Simulation summary

| Formula | Space group | Theory | Remark | Total spin moment [μB/formula unit] |
|---|---|---|---|---|
| HNaO3PTl | C2, no. 5 | r2SCAN+rVV10 | - | 0.00 |
| Fe3Pd3Pt2 | P-4m2, no. 115 | WC | another spin order may be lower | 10.80 |